SnNi₂Pr₂ (space group Immm) by r²SCAN -> Tc (μ* = 0.10, no 4f moments) 0.96 K, Tc (μ* = 0.16, no 4f moments) 0.25 K